Q: What does r²SCAN+rVV10 with HSE06 band edges give for F-43m CdS(110) on Pn-3m Cu2O(110), fit 2?
A: The VBO (film − the substrate) is -1.20 eV and the CBO (film − the substrate) is -1.04 eV.

Q: What does r2SCAN meta-GGA give for Nb5Te4 (I4/m)?
A: The N(EF) with SOC is 0.57 per eV per atom.

Task: estimate the r2SCAN meta-GGA result for In3RhY3Ge2 (P-62m).
Answer: electron occupation of the 4d subshell per yttrium atom 2.1, mean energy of the filled yttrium 4d states measured from the Fermi level -2.65 eV, electron occupation of the 4d subshell per rhodium atom 8.4, mean energy of the filled rhodium 4d states measured from the Fermi level -2.75 eV, electron occupation of the 5s subshell per indium atom 1.0 and mean energy of the filled indium 5s states measured from the Fermi level -6.61 eV

Q: What does r2SCAN meta-GGA give for BiBa2TeO6 (Fm-3m)?
A: The N(EF) with SOC is 0.20 per eV per atom.

Q: What does r2SCAN meta-GGA give for V4WMo5 (P4/mmm)?
A: The minimum V–Mo interatomic distance is 2.66 Å and the minimum W–Mo interatomic distance is 2.70 Å.

Task: estimate the r2SCAN meta-GGA result for Sc6IrPt5 (Cmmm).
Answer: minimum Sc–Pt interatomic distance 2.80 Å and minimum Sc–Ir interatomic distance 2.81 Å

Q: What does r²SCAN+rVV10 give for Ba3CaI8 (Cm)?
A: The formation energy is -1.98 eV per atom.

Q: What does HSE06 hybrid DFT give for Ca5Si2N6 (C2/c)?
A: The computed band-gap energy is 3.34 eV.

Q: What does HSE06 hybrid DFT give for PrPmO2S (P3m1) (remark: 4f levels left out)?
A: The computed band-gap energy is 3.94 eV.

Task: estimate the r2SCAN meta-GGA result for YInB2O6 (R-3).
Answer: shear modulus 67 GPa and Young's modulus 176 GPa

Q: What does HSE06 hybrid DFT give for Hf4ZnCu (P4/mmm)?
A: The lowest Γ-point phonon frequency excluding acoustic modes (imaginary reported as negative) is 63.63 cm⁻¹.

Task: estimate the r²SCAN+rVV10 result for the (010) facet of In23GdAs8Se24 (Cm).
Answer: surface formation energy 0.53 J m⁻²